First-principles data

[r²SCAN+rVV10 and r²SCAN] GeSiSe3 (space group C2/m, No. 12): electron Frohlich coupling = 0.550, electron polaron binding = 16 meV, electron polaron mass = 0.41 m_e, hole Frohlich coupling = 0.899, hole polaron binding = 27 meV, hole polaron mass = 1.0 m_e
[r2SCAN meta-GGA] Ti8Ni3Ru (space group P4/mmm, No. 123): states at the Fermi level = 0.74 per eV per atom
[r²SCAN+rVV10] InAlS3 (space group Cmc21), at 600 K: lattice thermal conductivity (a) = 3.9 W/(m K), lattice thermal conductivity (b) = 0.74 W/(m K), lattice thermal conductivity (c) = 3.4 W/(m K)
[r2SCAN meta-GGA] LaRh2Ir (space group R-3m, No. 166): interband ε2 (0.5 eV) = 105, interband ε2 (0.75 eV) = 68, interband ε2 (1 eV) = 48, interband ε2 (1.25 eV) = 48, interband ε2 (1.5 eV) = 43, interband ε2 (2 eV) = 26
[r²SCAN with HSE06 band edges] Hf2ZrPt4Sb4 (space group I-42m, No. 121), O_Sb, growth environment most conducive to this defect, lattice site 4c (0, 0.5, 0) (remark: further charges may be stable): formation energy with Fermi level at valence band top (charge +1) = 5.41 eV, formation energy with Fermi level at valence band top (charge 0) = 5.38 eV, formation energy with Fermi level at valence band top (charge -1) = 6.06 eV, formation energy with Fermi level at valence band top (charge -2) = 7.17 eV
[r2SCAN meta-GGA] Ti2Co4GaGe (space group R-3m): magnetisation = 0.36 T, spin polarisation at Fermi level = 100 %
[r²SCAN+rVV10] Ni5SnS2 (space group I4/mmm, No. 139): electrons per atom (filled shells, S 3p) = 4.5, band centre from the Fermi level (filled shells, S 3p) = -4.58 eV
[r²SCAN with HSE06's shift] a-Hf20.4La17.4O52.9N9.3 (remark: a learned potential made the glass): calculated Tauc gap = 4.106 eV, refractive index at 633 nm = 2.169
[r2SCAN meta-GGA] Au5Ga (space group Cmmm, No. 65): mean Bader charge (Au) = -0.15 e, mean Bader charge (Ga) = 0.74 e
[r2SCAN meta-GGA] NbSbO4 (space group Pna21): powder d = 3.96 pm/V, largest d with pump and harmonic polarised alike = 6.75 pm/V, Miller ratio = 0.040 pm/V
[r2SCAN meta-GGA] CsOsO3N (space group Pnma, No. 62): shear modulus = 5 GPa, Young's modulus = 13 GPa
[HSE06 hybrid DFT] Mg4Mo2O9 (space group C2/c, No. 15): calculated least direct gap = 1.92 eV, calculated band gap with spin-orbit coupling = 1.84 eV, density = 4.53 g/cm³
[r2SCAN meta-GGA] SrAlSiN3 (space group P2_1, No. 4): density = 4.19 g/cm³, energy above competing phases = 5 meV/atom, cohesive energy = 5.53 eV/atom; vs experiment: SrAlSiN3 (orthorhombic, Cmc21): density 4.145 g/cm³ (calculated from X-ray cell)
[r2SCAN meta-GGA] TaSe4 (space group P4/mcc): bulk modulus = 55 GPa
[r²SCAN+rVV10] RbGa2I8 (space group C2/m): electrons per atom (filled shells, Rb 4p) = 6.0, band centre from the valence band top (filled shells, Rb 4p) = -10.41 eV, electrons per atom (filled shells, Ga 4s) = 1.1, band centre from the valence band top (filled shells, Ga 4s) = -7.11 eV, electrons per atom (filled shells, Ga 4p) = 1.8, electrons per atom (filled shells, I 5p) = 5.2
[r2SCAN meta-GGA] CeOSe (space group P4/nmm, No. 129): field gradient Vzz (O) = 0.45 ×10²¹ V/m², field gradient's asymmetry (O) = 0.00, quadrupole coupling size (O) = 0.277 MHz, highest NQR line (O) = 0.083 MHz, field gradient Vzz (Se) = -3.14 ×10²¹ V/m², field gradient's asymmetry (Se) = 0.00